DFT results

Crystal & Space group & Theory & Remark & Result \\
\hline
TiMo3 & Immm & EAM (force field) & - & cell volume (Z = 2) 128.0 Å³; volume per atom 16.01 Å³ \\
VSnS4 & C2/m & LDA & doubtful & cell volume (12 atoms) 222.9 Å³ \\
Sc3BiP2 & P63/mmc & r2SCAN & - & cell volume 254.3 Å³; number of atoms in the cell 12; volume per atom 21.19 Å³ \\
In2Ga2PSb3 & P4mm & PBEsol & doubtful: the cells may differ in a second way, such as a distortion that only some of them made, so their differences needn't come from the stated change & cell volume 198.5 Å³; number of formula units Z 1 \\